r2SCAN meta-GGA gives cubic Ra2AmIrO6 (Fm-3m, cubic) a perceptual lightness L* of 32, a CIELAB a* of -9, a CIELAB yellow-blue coordinate b* of -19 and a CIELAB chroma of 21. Stillinger-Weber (force field) predicts that monoclinic Hg2Cd2Se3Te (Pm, monoclinic) (-1.5% biaxial strain in the (100) plane) has an energy difference ΔE with respect to the unstrained lattice of 3.827 meV atom⁻¹ and an average in-plane normal stress (+ tensile, − compressive) of -1.411 GPa. DFT (PBEsol) gives cubic KCs2P (Fm-3m, cubic) a lowest Γ-point phonon frequency excluding acoustic modes (imaginary reported as negative) of 57.11 1/cm and a n_e − n_o of 0.000. r2SCAN meta-GGA gives hexagonal AgRhO2 (P6_3/mmc, hexagonal) a K_0 of 164 GPa. r²SCAN+rVV10 predicts that rhombohedral Pm7RhBr12 (R-3, rhombohedral) (remark: 4f levels left out) has a computed full band gap of the gapped spin channel of 0.26 eV. r2SCAN meta-GGA predicts that cubic YPt4In (F-43m, cubic) has a K_0 of 178 GPa. r2SCAN meta-GGA gives monoclinic Ni8Al2Si (C2/m, monoclinic) a bare intraband plasma frequency ħω_p of 4.27 eV, a smallest principal Drude plasma energy ħω_p of 3.90 eV, a lowest plasmon energy of 18.68 eV, a −ε′/ε″ (633 nm) of 0.48, a solar-weighted absorptance of an optically thick sample of 36 % and a fraction of daylight transmitted by a 10-nm-thick film of 28 %. r2SCAN meta-GGA predicts that orthorhombic Sc2ZnIn5 (Amm2, orthorhombic) has an ε_2^inter(0.5 eV) of 49, an ε_2^inter(0.75 eV) of 57, an ε_2^inter(1 eV) of 65, an ε_2^inter(1.25 eV) of 53, an ε_2^inter(1.5 eV) of 40 and an ε_2^inter(2 eV) of 28. r²SCAN+rVV10 with HSE06 band edges predicts that Ga incorporated on the Sb sublattice (Ga_Sb) in antimonselite (antimony(III) selenide) (site 4c at 0.36 0.25 0.96) (remark: further charges may be stable) has a ZPL for capture of a valence-band hole (initial charge state -2) of 1.05 eV, a lattice reorganization energy λ (h⁺ capture, initial q = -2) of 0.54 eV, an average phonon energy for hole capture in charge state -2 of 12 meV, a HR factor S, lower limit (h⁺ capture, charge state -2) of 46.7, a classical barrier for nonradiative hole capture in charge state -2 of 0.12 eV and a PL band maximum ħω_max for radiative capture of a VBM hole in charge state -2 of 0.50 eV. r²SCAN with spin–orbit coupling gives monoclinic Cu2HgSnTeSe3 (Cm, monoclinic) (remark: The undoped crystal's own electrons and holes change the coefficient by 10 μV/K or more up to 10²⁰ per cm³ at 300 K, up to 10²⁰ at 600 K and up to 10²⁰ at 900 K, and the second set's often at heavier doping and lower temperature too. Those values, of which some even have their sign reversed, hang on the overlap, and on giving electrons and holes the same relaxation time. r2SCAN can close a real gap) a σ/τ (undoped, 300 K) of 2.4 ×10¹⁸ per Ω m s, a σ/τ (undoped, 600 K) of 4.8 ×10¹⁸ per Ω m s and a σ/τ (undoped, 900 K) of 8.0 ×10¹⁸ per Ω m s. AM05 predicts that tetragonal Cd2SiTe4 (I-42m, tetragonal) (remark: doubtful) has a hole conductivity effective mass (directional harmonic mean) of 0.539 mₑ. r²SCAN with spin–orbit coupling predicts that orthorhombic Na3WO3N (Pmn2_1, orthorhombic) has a SOC-induced valence-band spin splitting of 0.00 meV and a conduction-electron spin splitting of 0.00 meV. r2SCAN meta-GGA predicts that tetragonal ZrCu4Al8 (I4/mmm, tetragonal) has a spectral width of the hyperbolic regime of 0.00 eV and an average interband contribution to Im(ε) in the 800–2500 nm range of 57. r²SCAN+rVV10 predicts that InGaO3(0001) (P6_3/mmc) covered by Ti2GaN(10-10) (P6_3/mmc) (remark: this method failed a lab check: work of separation) has a separation work of 1.60 J/m2. DD-r²SCANH predicts that beta-tetraphosphorus pentasulfide has a computed band gap of 3.7 eV. r²SCAN+U predicts that monoclinic RbMnCmWO6 (P2_1, monoclinic) has a ⟨V_Bader⟩(Rb) of 24.1 Å3, a ⟨V_Bader⟩(Mn) of 12.0 Å3, an average Bader volume of Cm of 16.2 Å3, a ⟨V_Bader⟩(W) of 8.8 Å3 and a ⟨V_Bader⟩(O) of 13.7 Å3.